{"formula": "Zr₃WSi₂", "sg": "#42", "xc": "r²SCAN", "unit cell volume [Å³]": 426.1, "number of formula units Z": 4}
{"formula": "Sr₃AsBi", "sg": "#221", "xc": "CHGNet 0.3.0 (machine-learned potential)", "unit cell volume (5 atoms) [Å³]": 197.8}
{"formula": "La₂YAl₃", "sg": "#65", "xc": "r²SCAN", "unit cell volume (Z = 4) [Å³]": 629.8}
{"formula": "Hf₃ZrO₈", "sg": "#1", "xc": "BEEF-vdW", "unit cell volume [Å³]": 142.1, "number of formula units Z": 1, "volume per atom [Å³]": 11.84}